First-principles data

compound; symmetry; method; result
Sr2NdCu2NbO8; I4/mcm; r²SCAN+U; "quadrupole coupling size (Cu) 66.4 MHz; highest NQR line (Cu) 33.2 MHz; field gradient Vzz (Nb) -11.3 ×10²¹ V/m²; field gradient's asymmetry (Nb) 0.00; quadrupole coupling size (Nb) 87.2 MHz; highest NQR line (Nb) 14.5 MHz"
Y2PdCu; P21/m; r2SCAN meta-GGA; "quadrupole coupling size (Cu) 21.5 MHz; highest NQR line (Cu) 10.9 MHz"
Co2In2O7; I41/amd; r²SCAN+U; "quadrupole coupling size (In) 229 MHz; highest NQR line (In) 37.9 MHz"
LT-TbTiGe; -; r2SCAN meta-GGA; "quadrupole coupling size (Ge) 6.94 MHz; highest NQR line (Ge) 1.16 MHz"
La4GeBi; C2/c; r2SCAN meta-GGA; "quadrupole coupling size (Bi) 159 MHz; highest NQR line (Bi) 26.0 MHz"
tavorite lithium iron hydroxyphosphate; -; r²SCAN+U; "quadrupole coupling size (H) 0.245 MHz; highest NQR line (H) 0.188 MHz; field gradient Vzz (P) -0.88 ×10²¹ V/m²; field gradient's asymmetry (P) 0.49"
LuRuGe; Pnma; r2SCAN meta-GGA; "quadrupole coupling size (Ru) 46.1 MHz; highest NQR line (Ru) 13.2 MHz; field gradient Vzz (Ge) 5.84 ×10²¹ V/m²; field gradient's asymmetry (Ge) 0.07; quadrupole coupling size (Ge) 27.7 MHz; highest NQR line (Ge) 4.61 MHz"
HfTiZnC; R3m; r2SCAN meta-GGA; "quadrupole coupling size (Ti) 16.9 MHz; highest NQR line (Ti) 3.61 MHz; field gradient Vzz (Zn) -8.72 ×10²¹ V/m²; field gradient's asymmetry (Zn) 0.00; quadrupole coupling size (Zn) 25.7 MHz; highest NQR line (Zn) 7.72 MHz"
CsRe(H3PO4)(HPO4)2; P-1; r2SCAN meta-GGA; "quadrupole coupling size (Re) 1240 MHz; highest NQR line (Re) 371 MHz"
Rb2WI2Br4; I4/mmm; r²SCAN+U+rVV10; "quadrupole coupling size (Br) 196 MHz; highest NQR line (Br) 101 MHz"
lacunar spinel GeV4S8; -; r2SCAN meta-GGA; "quadrupole coupling size (V) 2.50 MHz; highest NQR line (V) 0.526 MHz"
ScNbNi6; Pmm2; r2SCAN meta-GGA; "quadrupole coupling size (Nb) 21.3 MHz; highest NQR line (Nb) 3.49 MHz"
Ba3TaNb4O15; P4/mbm; r2SCAN meta-GGA; "quadrupole coupling size (Nb) 45.0 MHz; highest NQR line (Nb) 7.38 MHz"
Zr3Ir2CuZnGa2; Amm2; r2SCAN meta-GGA; "quadrupole coupling size (Zn) 9.01 MHz; highest NQR line (Zn) 2.47 MHz; field gradient Vzz (Ga) -5.15 ×10²¹ V/m²; field gradient's asymmetry (Ga) 0.98; quadrupole coupling size (Ga) 21.3 MHz; highest NQR line (Ga) 12.2 MHz"
MnVF5; Immm; r²SCAN+U; "quadrupole coupling size (V) 12.8 MHz; highest NQR line (V) 2.75 MHz"
Sr2BiAmO6; P21/c; r2SCAN meta-GGA; "quadrupole coupling size (Bi) 48.1 MHz; highest NQR line (Bi) 7.72 MHz"
Y2HfZrAs4; P2/m; r2SCAN meta-GGA; "quadrupole coupling size (Zr) 6.85 MHz; highest NQR line (Zr) 2.05 MHz"
SrPdPt3B; P6/mmm; r2SCAN meta-GGA; quadrupole coupling size (B) 0.459 MHz
GaVMo3S8; R3m; r2SCAN meta-GGA; "quadrupole coupling size (V) 0.330 MHz; highest NQR line (V) 0.071 MHz; field gradient Vzz (Mo) -4.46 ×10²¹ V/m²; field gradient's asymmetry (Mo) 0.26; quadrupole coupling size (Mo) 2.37 MHz; highest NQR line (Mo) 0.703 MHz"
KTlMoCl6; P-31c; r²SCAN+U+rVV10; "quadrupole coupling size (Cl) 24.7 MHz; highest NQR line (Cl) 12.5 MHz"
TiAl3; P63/mmc; r2SCAN meta-GGA; "quadrupole coupling size (Al) 3.78 MHz; highest NQR line (Al) 1.11 MHz"
NH4BH4; Pma2; r²SCAN+rVV10; "quadrupole coupling size (B) 0.110 MHz; highest NQR line (B) 0.062 MHz"
La3CoBi; I4/mcm; r²SCAN+rVV10; "quadrupole coupling size (Bi) 25.6 MHz; highest NQR line (Bi) 4.27 MHz"
MnGe2O6; P42/mnm; r²SCAN+U; "quadrupole coupling size (Ge) 14.9 MHz; highest NQR line (Ge) 2.41 MHz"